lutetium zirconium nitride (Lu6Zr13N20) in R-3m, (0001) face / r2SCAN meta-GGA / surface energy: 0.36 J/m2